Simulation summary

Q: What does DFT (r2SCAN) give for tetragonal SrAg₄Ga₈ [I4/mmm]?
A: The formation energy per atom is -0.09 eV atom⁻¹.

Task: estimate the r2SCAN+rVV10 result for tetragonal K₃TlBr₄ [I4/mmm].
Answer: NN K–Br separation 3.24 Å and NN Tl–Br separation 3.28 Å

Q: What does DFT (r2SCAN) give for tetragonal V₂Ir₉Cu [P4/mmm]?
A: The R(450 nm) is 72 %, the R(550 nm) is 72 %, the R(633 nm) is 72 % and the R(650 nm) is 72 %.

Task: estimate the hybrid DFT (HSE06) result for rhombohedral Ag₂TeBr₆ [R-3].
Answer: calculated bandgap in the monolayer limit 3.10 eV

Task: estimate the r2SCAN+rVV10 result for monoclinic InIrF₆ [C2/m].
Answer: electron occupation of the 5s subshell per indium atom 0.4, occupied In 5s band centre relative to the VBM -7.60 eV, electron occupation of the 5p subshell per indium atom 0.5, occupied In 5p band centre relative to the VBM -6.37 eV, electron occupation of the 5d subshell per iridium atom 6.9 and occupied Ir 5d band centre relative to the VBM -1.85 eV

Q: What does DFT (r2SCAN) give for tetragonal Zr₂Ru₃Al [P4/mmm]?
A: The formation energy per atom is -0.72 eV atom⁻¹.

Task: estimate the MACE-MPA-0 (machine-learned potential) result for the neutral copper vacancy (13-fold site) in rhombohedral BaCu₄As₂ [R-3m] (28-atom supercell, elemental reference states).
Answer: formation enthalpy 0.08 eV

Q: What does HSE12 give for monoclinic Mn₂Fe₃Co₂ [Cm] (under +5.4% shear between [010] and [001])?
A: The magnetic moment is 2.76 Bohr magnetons per atom.

Task: estimate the EAM (force field) result for rhombohedral AgNi₃Cu₃Al [R3m].
Answer: lowest optical phonon frequency at Γ (imaginary shown as negative) 80.47 cm-1

Task: estimate the r2SCAN+rVV10 result for GaTe monolayer supported on In(001).
Answer: unrelaxed interfacial cleavage energy 0.308 J/m², interlayer spacing at the contact 3.46 Å, contact work function 4.04 eV and vacuum level with the sheet relative to that without it -0.0466 eV

Task: estimate the DFT (r2SCAN) result for cubic ScPd₂Sb [Fm-3m].
Answer: calculated E_gap 0.00 eV

Q: What does r2SCAN+rVV10 give for rhombohedral Rb₄LaCe₃S₈ [R-3m]?
A: The principal component of the electric field gradient at the lanthanum site is 6.53 ×10²¹ V/m², the lanthanum electric field gradient (EFG) asymmetry parameter is 0.00, the magnitude of C_Q(La) is 32.5 MHz and the maximum lanthanum nuclear quadrupole resonance (NQR) frequency is 6.97 MHz.

Task: estimate the DFT (r2SCAN) result for Li4AlRh3O8 [R-3m].
Answer: electron effective mass 1.20 mₑ

Task: estimate the r2SCAN+rVV10 result for rhombohedral InSn₄As₅ [R3m].
Answer: electron effective mass for density of states calculations 0.12 mₑ, effective conduction band density of states (300 K) 1e+18 cm⁻³, spacing of the two lowest CBs 0.33 eV, hole effective mass 0.39 mₑ, density-of-states mass m_d* for holes 1.7 mₑ and effective valence band density of states (300 K) 5.7e+19 cm⁻³

Q: What does DFT (r2SCAN) give for LiLa2RuO6 [P21/c]?
A: The average vibrational frequency of the lithium atoms is 342 cm-1, the average vibrational frequency of the lanthanum atoms is 124 cm-1, the average vibrational frequency of the ruthenium atoms is 264 cm-1 and the average vibrational frequency of the oxygen atoms is 396 cm-1.

Task: estimate the DFT-PBEsol result for monoclinic Ag₂InAlSe₂S₂ [C2] (temperature: 300).
Answer: phonon thermal conductivity κ_ph in the best heat-conducting direction at room temperature (Boltzmann transport, PBEsol functional) 0.69 W/m-K, average lattice thermal conductivity of the isotopically pure crystal at room temperature (BTE, PBEsol) 0.56 W/m-K, PBEsol-BTE ratio of four-phonon to total scattering for heat-transporting modes at room temperature 32.2 %, MFP above which phonons contribute half of κ_L at room temperature from the Boltzmann transport equation with PBEsol 6.1 nm, a-axis lattice thermal conductivity at room temperature (BTE, PBEsol) 0.57 W/m-K and b-axis lattice thermal conductivity κ_lat at room temperature (PBEsol, phonon BTE) 0.47 W/m-K